DFT results

Calculations on TiVTe2 [P-3m1, no. 164] with r²SCAN+rVV10 yield a cell volume of 92.12 Å³ and a number of formula units Z of 1.

Calculations on CoPt2Ni [C2/m] with HSE06 hybrid DFT yield a volume of the conventional unit cell of 111.2 Å³ and a number of atoms in the cell of 8.

Calculations on In3AlN2P2 [Cm, no. 8] with DFT (PBEsol) yield a cell volume of 296.1 Å³ and a number of atoms in the cell of 16.

With DFT (PBEsol), we obtain for Ag2CuIn [Pmn21, no. 31] a unit cell volume (8 atoms) of 131.4 Å³.

Calculations on hcp Co with DFT-LDA yield a volume of the conventional unit cell (2 atoms) of 20.03 Å³.

With HSE06+D3, we obtain for SbS2 [C2/m, no. 12] a unit-cell volume (Z = 4) of 278.0 Å³.

Calculations on NbAg2Au2 [Cm, no. 8] with vdW-DF2 yield a unit cell volume of 197.2 Å³, a number of atoms in the cell of 10 and a volume per atom of 19.72 Å³.

With DFT (PBEsol), we obtain for RhRu3 [P-6m2, no. 187] a volume of the unit cell of 53.47 Å³ and a number of atoms in the cell of 4.

Calculations on AgAl5 [C2/m, no. 12] with EAM (force field) yield a cell volume V of 200.1 Å³, a number of formula units Z of 2 and a volume per atom of 16.67 Å³.

With DFT (PBEsol), we obtain for Sr2Ge4Sb3As [Cm, no. 8] a cell volume of 528.1 Å³ and a number of formula units Z of 2.

Calculations on Ta2Ni9Al [P4/mmm, no. 123] with r2SCAN meta-GGA yield a unit-cell volume (12 atoms) of 140.2 Å³.

With vdW-DF-cx, we obtain for Ruddlesden-Popper Sr2TiO4 [I4/mmm] a unit cell volume (Z = 2) of 188.6 Å³.

Calculations on Cd4ZnSeTe4 [R3m, no. 160] with PET-OMat-S (machine-learned potential) yield a volume of the unit cell (hexagonal axes) of 1009 Å³, a number of formula units Z of 3 and a volume per atom of 33.65 Å³.

With EAM (force field), we obtain for Al2Cu [C2/m, no. 12] a conventional cell volume of 164.6 Å³, a number of atoms in the cell of 12 and a volume per atom of 13.72 Å³.

With PET-OMAD-S (machine-learned potential), we obtain for AlBAs2 [R3m, no. 160] a volume of the unit cell (hexagonal axes, 12 atoms) of 217.9 Å³.

With HSE06 hybrid DFT, we obtain for La2Co2NiPtAs4 [C222] (remark: doubtful) a unit cell volume of 367.7 Å³ and a number of atoms in the cell of 20.

With vdW-DF2, we obtain for cubic TiS2 [Fd-3m] a conventional cell volume of 1014 Å³, a number of atoms in the cell of 48 and a volume per atom of 21.12 Å³.

With DFT (PBE), we obtain for LiLaAsH [P-6m2] a unit cell volume of 67.28 Å³ and a number of atoms in the cell of 4.

Calculations on TiNiGa [I4mm] with r²SCAN+rVV10 yield a volume of the conventional unit cell of 80.49 Å³ and a number of formula units Z of 2.

Calculations on Ta2V [I4/mmm, no. 139] with r2SCAN meta-GGA yield a unit-cell volume of 99.29 Å³ and a number of atoms in the cell of 6.

With r2SCAN meta-GGA, we obtain for Fe2Ni21B6 [Fm-3m, no. 225] a volume of the unit cell (Z = 4) of 1110 Å³ and a volume per atom of 9.570 Å³.

With r2SCAN meta-GGA, we obtain for Mg3LaY2Zn6In3 [C2, no. 5] a cell volume V of 642.3 Å³, a number of formula units Z of 2 and a volume per atom of 21.41 Å³.

With vdW-DF3-opt2, we obtain for Pb2SnAs2 [R-3m, no. 166] a cell volume (hexagonal axes, 15 atoms) of 418.8 Å³ and a volume per atom of 27.92 Å³.

Calculations on MgCdTe2 [P-3m1, no. 164] with DFT (PBEsol) yield a cell volume V of 319.2 Å³ and a number of atoms in the cell of 12.

Calculations on 3R-WS2 [R3m] with PBE+rVV10L yield a unit cell volume (hexagonal axes) of 165.0 Å³ and a number of atoms in the cell of 9.

With r²SCAN-L, we obtain for Mo6N [P-31m, no. 162] a conventional cell volume (7 atoms) of 101.3 Å³ and a volume per atom of 14.47 Å³.

With SevenNet-l3i5+D3(BJ) (machine-learned potential), we obtain for Ga3AlN4 [Pm] a unit-cell volume of 89.71 Å³ and a number of formula units Z of 1.

Calculations on Y2Co2CSn2 [C2/m, no. 12] with PET-OMat-S (machine-learned potential) yield a cell volume (Z = 2) of 262.3 Å³.

Calculations on UPt2Ge2 [P4/nmm, no. 129] with DFT (PBEsol) yield a cell volume (Z = 2) of 180.8 Å³ and a volume per atom of 18.08 Å³.

Calculations on Mg3BN3 [P4/mmm] with r²SCANh yield a unit cell volume of 73.94 Å³ and a number of formula units Z of 1.

Calculations on RbKSe6At2 [R3] with DFT (PBEsol) yield a cell volume (hexagonal axes) of 1329 Å³ and a number of formula units Z of 3.

With r²SCAN+D4, we obtain for Te3SO12 [P21, no. 4] a volume of the conventional unit cell (32 atoms) of 382.4 Å³.